Simulation summary

| Formula | Space group | Theory | avg. Im ε_inter for λ from 800 to 2500 nm |
|---|---|---|---|
| EuPdP | P63/mmc | DFT (r2SCAN) | 21 |